NaYBe₂F₈ in I-4m2 by DFT-HSE06 -> unit cell volume (24 atoms) 281.5 Å³
Ni₂B in I4₁/amd by DFT-r2SCAN -> unit-cell volume 114.5 Å³, number of formula units Z 4, volume per atom 9.540 Å³
BiTiNbO₆ in P1 by DFT-r2SCAN -> unit cell volume 241.9 Å³, number of formula units Z 2, volume per atom 13.44 Å³
AgAs₃ in R-3m by DFT-HSE06 -> unit cell volume (hexagonal axes, 12 atoms) 234.8 Å³
LiPtBi in P4/nmm by r²SCAN+rVV10 -> volume of the unit cell 112.8 Å³, number of formula units Z 2
CuIn₂BiSe₂ in I-4m2 by PET-OMat-S+D3(BJ) (machine-learned potential) -> cell volume 344.0 Å³, number of atoms in the cell 12
CaBe₂AsP in P2/m by DFT-r2SCAN -> volume of the conventional unit cell (10 atoms) 168.1 Å³, volume per atom 16.81 Å³
ZrIr in Cmcm by DFT-r2SCAN -> unit cell volume (8 atoms) 145.5 Å³, volume per atom 18.19 Å³
InAuPdSn in P3m1 by DFT-r2SCAN -> unit cell volume 84.83 Å³, number of atoms in the cell 4, volume per atom 21.21 Å³
hexagonal close-packed Zn by DFT-PBEsol -> cell volume V (2 atoms) 28.24 Å³
WTc₃N₄Cl₈ in C2 by DFT-r2SCAN -> cell volume (32 atoms) 673.3 Å³, volume per atom 21.04 Å³
pyrochlore La₂Hf₂O₇ in Fd-3m by PW91 -> unit cell volume 1272 Å³, number of formula units Z 8
Cu₇S₃Cl₄ in I-4m2 by DFT-r2SCAN -> unit-cell volume (Z = 2) 522.8 Å³
Rb₂NbBr₂I₄ in C2/m by DFT-PBEsol -> unit cell volume (18 atoms) 662.4 Å³
RhCuAl2 in P4/mmm by PET-OMat-S (machine-learned potential) -> unit-cell volume (4 atoms) 53.79 Å³, volume per atom 13.45 Å³
Na4HgAs2 in R-3m by r²SCAN+rVV10 -> unit cell volume (hexagonal axes, 21 atoms) 579.8 Å³